First-principles data

1. C32H34N2O2Se2 (No. 2): HSE06+D3(BJ) m_e* 2.54 m₀
2. niobium palladium sulfide Nb2PdS6 (No. 12): r2SCAN+rVV10 unscreened plasma energy of the conduction electrons 1.68 eV, minimum principal-axis bare plasma energy ħω_p,min 0.24 eV, energy of the lowest plasmon mode 21.88 eV, solar absorptance at zero transmittance 65 %, light transmittance τ_v of a 10 nm layer 40 %, bandwidth of hyperbolic dispersion 0.26 eV
3. Si(001)/Ti5Ge3 interface: r2SCAN with HSE06 band edges Φ_Bn 0.333 eV, Φ_Bp 0.786 eV
4. wurtzite AlN (P63mc), Sb substituting for Al, 1 in 36: r2SCAN substitutional energy 7.31 eV